Formula, Symmetry, Case, Method, Mean nearest-neighbour distance [Å], Film thickness measured between the outermost atomic centers [Å], Minimum interatomic distance [Å]
Ag2GeTe3, Cmc2_1, "(010) surface, film 11.4 angstroms in thickness", HSE, 2.621, 9.630, 2.468
Sn2Te5, C2/m, "(010) surface, 10.7 Å film", r²SCAN, 2.860, 8.883, 2.804